Within r²SCAN+rVV10, ScSI (Pmmn) is found to have a net moment of 0.00 μB/formula unit.
Within DFT-r2SCAN, NbTiZr2 (Fm-3m) is found to have a net moment of 0.75 μB/formula unit.
Within RPBE, RhCeAs (Pnma) is found to have a net moment of 0.00 μB/formula unit.
Within DFT-HSE06, Pd12Cr (Im-3) (remark: not the ground state) is found to have a net moment of 0.11 μB/formula unit.
Within rev-vdW-DF2, OsHBrCl5 (Cm) (remark: another spin order may be lower) is found to have a net moment of 2.97 μB/formula unit.
Fe2O3 (R-3c) was studied in r²SCAN+rVV10 (remark: other calculations of this phase find no net moment), where its net moment equals 8.14 μB/formula unit.
Within DFT-r2SCAN, Pd12ZrLa3 (P4/mmm) is found to have a net moment of 0.00 μB/formula unit.
Mo2I3Cl3 (Cc) was studied in DFT-r2SCAN, where its net moment equals 0.00 μB/formula unit.
Within DFT-r2SCAN, GaRu2Dy2Si3 (Pm) (remark: 4f moments left out) is found to have a net moment of 0.00 μB/formula unit.
RuNa2P (P4/nmm) was studied in DFT-r2SCAN, where its net moment equals 0.00 μB/formula unit.
Al5NiPt2Co2 (Amm2) was studied in vdW-DF-cx (remark: another spin order may be lower), where its net moment equals 0.53 μB/formula unit.
VCuS2 (P63/mmc) was studied in DFT-r2SCAN, where its net moment equals 0.00 μB/formula unit.
Within DFT-r2SCAN, GaZn3AgS5 (C2221) is found to have a net moment of 0.00 μB/formula unit.
KHgScTe3 (Cmcm) was studied in DFT-r2SCAN, where its net moment equals 0.00 μB/formula unit.
Within r²SCAN+rVV10, CaHfO2(OH)2 (P21212) is found to have a net moment of 0.00 μB/formula unit.
Within DFT-r2SCAN, Ga4Ag4HfSc7 (P-43m) is found to have a net moment of 1.72 μB/formula unit.